Simulation summary

| Formula | Symmetry | Theory | Shortest distance between two atoms [Å] |
|---|---|---|---|
| La8Al2Ge | C2/m | r²SCAN | 3.060 |
| Sr2Ni2Sn2N | C2/m | r²SCAN | 1.740 |